First-principles data

Cu (I4/mmm) by EAM (force field) => unit cell volume 23.63 Å³, number of atoms in the cell 2
Hf2Zr2Hg2CN2 (P-3m1) by r2SCAN meta-GGA => unit-cell volume (Z = 1) 138.3 Å³
lead tetrafluoroberyllate (Pnma) by r²SCAN+rVV10 => unit cell volume (Z = 4) 297.1 Å³, volume per atom 12.38 Å³
SiGeP2O (P21) by SevenNet-l3i5 (machine-learned potential) => unit-cell volume 183.0 Å³, number of formula units Z 2
Cs2CuBeF6 (R-3m) by r2SCAN meta-GGA => unit-cell volume (hexagonal axes) 1318 Å³, number of atoms in the cell 60, volume per atom 21.97 Å³
YbBr2 (Pnnm) by MACE-MPA-0 (machine-learned potential) (remark: doubtful) => cell volume V (Z = 2) 201.6 Å³
MgCoTe3 (R-3) by r²SCAN+rVV10 => volume of the conventional unit cell (hexagonal axes, 30 atoms) 729.0 Å³, volume per atom 24.30 Å³
AgInSn (Ima2) by r2SCAN meta-GGA => volume of the conventional unit cell 276.0 Å³, number of atoms in the cell 12